Computed values

MoGd2LiO6 in C2/m was studied in r²SCAN+U, where its field gradient Vzz (Li) equals 0.144 ×10²¹ V/m², its field gradient's asymmetry (Li) equals 0.33, its quadrupole coupling size (Li) equals 0.140 MHz, its highest NQR line (Li) equals 0.071 MHz, its field gradient Vzz (Gd) equals -14.1 ×10²¹ V/m² and its field gradient's asymmetry (Gd) equals 0.43. GdIG (Fe5Gd3O12) was studied in r²SCAN+U, where its field gradient Vzz (Gd) equals 7.78 ×10²¹ V/m², its field gradient's asymmetry (Gd) equals 0.83, its quadrupole coupling size (Gd) equals 239 MHz, its highest NQR line (Gd) equals 132 MHz, its field gradient Vzz (O) equals 3.22 ×10²¹ V/m² and its field gradient's asymmetry (O) equals 0.69. Within r²SCAN+rVV10, C16H14CdN6 in P21/c is found to have a field gradient Vzz (Cd) of 10.0 ×10²¹ V/m² and a field gradient's asymmetry (Cd) of 0.20. Within DFT (r2SCAN), Ga2CsP5O16 in Pc is found to have a field gradient Vzz (Cs) of 5.22 ×10²¹ V/m², a field gradient's asymmetry (Cs) of 0.49, a quadrupole coupling size (Cs) of 0.433 MHz and a highest NQR line (Cs) of 0.090 MHz. Within DFT (r2SCAN), Ir3CoCa2Ge4 in P-4m2 is found to have a field gradient Vzz (Ca) of 1.15 ×10²¹ V/m², a field gradient's asymmetry (Ca) of 0.21, a quadrupole coupling size (Ca) of 1.13 MHz, a highest NQR line (Ca) of 0.242 MHz, a field gradient Vzz (Co) of -4.13 ×10²¹ V/m² and a field gradient's asymmetry (Co) of 0.04. Nb3Rh3Pd2 in Pmmm was studied in DFT (r2SCAN), where its field gradient Vzz (Pd) equals 3.75 ×10²¹ V/m², its field gradient's asymmetry (Pd) equals 0.82, its quadrupole coupling size (Pd) equals 59.8 MHz and its highest NQR line (Pd) equals 16.3 MHz. C4H6ClLiN2 in Pca21 was studied in r²SCAN+rVV10, where its field gradient Vzz (Li) equals 0.028 ×10²¹ V/m², its field gradient's asymmetry (Li) equals 0.29, its quadrupole coupling size (Li) equals 0.027 MHz, its highest NQR line (Li) equals 0.014 MHz, its field gradient Vzz (Cl) equals -2.21 ×10²¹ V/m² and its field gradient's asymmetry (Cl) equals 0.92. Sn4Mg3ScBa2 in P-4m2 was studied in DFT (r2SCAN), where its field gradient Vzz (Ba) equals -1.31 ×10²¹ V/m², its field gradient's asymmetry (Ba) equals 0.16, its quadrupole coupling size (Ba) equals 7.45 MHz, its highest NQR line (Ba) equals 3.74 MHz, its field gradient Vzz (Sc) equals 0.60 ×10²¹ V/m² and its field gradient's asymmetry (Sc) equals 0.00.